First-principles data

Crystal; Space group; Theory; Unit-cell volume (26 atoms) [Å³]
Al8Fe4Ca; I4/mmm; r2SCAN meta-GGA; 385.3